Simulation summary

trigonal YAgS$_{2}$ (space group P3m1, trigonal) by DFT (r2SCAN) => ε$_{s}$ 13.4
Hf2ON2 (space group I4/mmm) by DFT (r2SCAN) => ε$_{s}$ 12.1
triclinic TiWO$_{5}$ (space group P$\bar{1}$, triclinic) by r²SCANh => ε$_{s}$ 35.0
monoclinic KEuPdO$_{3}$ (space group C2/m, monoclinic) by PBEsol+U => ε$_{s}$ 14.1
GdInO3 (space group P63cm) by r²SCAN, with HSE06's ε∞ => ε$_{s}$ 13.0
trigonal AgZnIrF$_{6}$ (space group P$\bar{3}$1c, trigonal) by DFT (r2SCAN) => ε$_{s}$ 5.8
tetragonal K$_{2}$AlH$_{5}$ (space group P4/mmm, tetragonal) by r²SCAN+D3(BJ) => ε$_{s}$ 6.2
TiPoO4 (space group Cmc21) by r²SCANh => ε$_{s}$ 39.5
AgBO2 (space group I-42d) by DFT (r2SCAN) => ε$_{s}$ 11.8
tetragonal CrSnSbO$_{6}$ (space group P4$_{2}$nm, tetragonal) by r²SCAN+U and HSE06 => ε$_{s}$ 10.5
bixbyite In$_{2}$O$_{3}$, +3% (111) biaxial strain by DFT (r2SCAN) => ε$_{s}$ 11.6
triclinic ZnFe(CO$_{3}$)$_{2}$ (space group P$\bar{1}$, triclinic) by r²SCAN+U and HSE06 => ε$_{s}$ 8.5